First-principles data

Task: estimate the HSE06 hybrid DFT result for the strontium zinc oxide SrZn3O4 (space group Pm-3m).
Answer: volume of the unit cell 94.85 Å³ and number of atoms in the cell 8

Task: estimate the PET-OMat-S (machine-learned potential) result for Pd4Au3Al (space group I4/mmm).
Answer: volume of the unit cell (Z = 2) 257.1 Å³

Task: estimate the DFT (PBEsol) result for the indium aluminum fluoride In2AlF6 (space group C2/m).
Answer: volume of the unit cell (18 atoms) 250.3 Å³

Task: estimate the r2SCAN meta-GGA result for the strontium zirconium titanium oxide Sr5ZrTi4O15 (space group R-3m).
Answer: volume of the unit cell (hexagonal axes) 927.7 Å³, number of atoms in the cell 75 and volume per atom 12.37 Å³

Task: estimate the HSE06 hybrid DFT result for the titanium zirconium vanadium germanide Ti2ZrVGe2 (space group P-4m2).
Answer: volume of the unit cell (Z = 1) 100.4 Å³

Q: What does r2SCAN meta-GGA give for the La-Ir-Au compound La2IrAu (space group R-3m)?
A: The volume of the unit cell (hexagonal axes) is 335.9 Å³, the number of atoms in the cell is 12 and the volume per atom is 27.99 Å³.

Task: estimate the PET-MAD-S 1.6 (machine-learned potential) result for AsIn3Sb2 (space group C2/m).
Answer: volume of the unit cell 652.1 Å³ and number of formula units Z 4

Task: estimate the r2SCAN+rVV10 result for As3LiO8 (space group P2_1/c).
Answer: volume of the unit cell 217.4 Å³ and number of formula units Z 2